Calculated properties

Calculations on Al2Te5 (I4/m) (temperature: 300, bands: hse06, carriers: electrons, doping: 19) with AMSET without the carriers' screening of phonons (r2SCAN's bands fitted to HSE06's, with spin-orbit coupling) yield a mobility of electrons at 300 K by AMSET of 66 cm²/(V s), a mobility of electrons at 300 K by AMSET along the second-best axis of 75 cm²/(V s), a share of polar phonons in the pure crystal's scattering of electrons at 300 K of 97 %, a rate at which polar phonons scatter electrons in the pure crystal at 300 K of 45.3 per ps, a mobility with 10¹⁹ electrons per cm³ at 300 K by AMSET of 48 cm²/(V s) and a conductivity with 10¹⁹ electrons per cm³ at 300 K by AMSET of 76 S/cm.